DFT results

Within MEAM (force field), orthorhombic PtNi$_{7}$ [Cmmm] is found to have a lowest zone-center optical phonon frequency (negative if imaginary) of 133.1 1/cm.